Formula, Space group, Method, Interband contribution to ε2 at 3 eV, Interband contribution to ε2 at 5 eV
monoclinic Mg-Rh-Pt compound Mg8Rh2Pt, C2/m, DFT-r2SCAN, 10, 4.3